cubic RbVCl6 in F-43m by MACE-MPA-0 (machine-learned potential) → formation energy -1.38 eV per atom
tetragonal Hg6Tl in P4/mmm, (100) surface plane by DFT (r2SCAN) → surface energy per unit area 0.25 J m⁻²
monoclinic Sr3CoRuO6 in C2/c by r2SCAN+U → B/G 1.95, longitudinal acoustic velocity 5.75 km/s, shear-wave speed cs 3.18 km/s, Debye-averaged speed of sound 3.54 km/s, Debye characteristic temperature 442 K, κph,min 1.2 W/mK
tetragonal MnNiPd2 in P4/mmm by DFT (r2SCAN) → μ0M 1.14 T, spin polarisation P(EF) -58 %
In2Al2Sb3As in R3m by MACE-MPA-0 (machine-learned potential) → formation energy -0.17 eV per atom
Ag2Sb2S5 in P-1 by DFT (r2SCAN) → elastic stiffness constant C24 8.1 GPa, elastic stiffness constant C25 -0.2 GPa, elastic stiffness constant C26 -11.5 GPa, elastic stiffness constant C34 15.8 GPa, elastic stiffness constant C35 -7.7 GPa, elastic stiffness constant C36 -4.3 GPa
BaPbGeS4 in P21/m by r2SCAN+rVV10 shifted to the HSE06 gap → direct-transition absorption onset at α = 1 × 10⁴ cm⁻¹ 3.46 eV, calculated absorption onset relative to the band gap 0.28 eV, direct-transition absorption onset at α = 10 × 10⁴ cm⁻¹ 3.78 eV, optical absorption coefficient for vertical transitions at a wavelength of 589 nm 0.00 per μm, ideal solar conversion efficiency of a 0.5 micron thick PV cell without phonon-assisted absorption 1.4 %
orthorhombic Mg3TiO2(BO3)2 in Pmc2_1 by DFT (r2SCAN) → calculated bandgap 2.81 eV
cubic BaVO3 in Pm-3m by r2SCAN+U → imaginary part of the interband dielectric function at 3 eV 4.0, imaginary part of the interband dielectric function at 5 eV 5.4
tetragonal Zr3Ru2Cu in P4/mmm by DFT (r2SCAN) → spectral extent of optical hyperbolicity 0.00 eV, average imaginary part of the interband relative permittivity (800–2500 nm) 35
germanium (110) covered by rubidium hexachlorostannate (110), lattice match 2 by r2SCAN+rVV10 with HSE06 band edges → VBO (Rb2SnCl6 − Ge) -3.48 eV, CBO (Rb2SnCl6 − Ge) -0.376 eV
rhombohedral Rb2TiTeO6 in R3 by DFT (r2SCAN) → titanium electric field gradient (Vzz) 0.49 ×10²¹ V/m², η of the EFG at Ti 0.00, magnitude of CQ(Ti) 2.95 MHz, highest zero-field quadrupole resonance frequency of the Ti nuclei 0.631 MHz, tellurium electric field gradient (Vzz) -1.05 ×10²¹ V/m², η of the EFG at Te 0.00
tetragonal ZrPt8Be4 in I4/mmm, (110) surface plane, another cut by DFT (r2SCAN) → surface energy per unit area 1.58 J m⁻²
cubic Ba2GaNbO6 in Fm-3m by SevenNet-0 (machine-learned potential) → volume per atom 13.7 Å³ per atom
monoclinic CdZn4Se4Te in Cm by DFT (LDA) → volume per atom 23.9 Å³ per atom
tetragonal SrAg2Sb2 in P4/nmm by r2SCAN+rVV10 → reflectance at a wavelength of 450 nm 43 %, reflectance at a wavelength of 550 nm 37 %, reflectance at a wavelength of 633 nm 32 %, reflectance at a wavelength of 650 nm 30 %